{"compound": "SrLa2SnO6", "space_group": "R-3", "method": "r²SCAN", "volume of the conventional unit cell (hexagonal axes) [Å³]": 469.2, "number of atoms in the cell": 30}
{"compound": "Sr2Ir3Sn5", "space_group": "Ibam", "method": "r²SCAN", "volume of the conventional unit cell [Å³]": 924.0, "number of formula units Z": 4}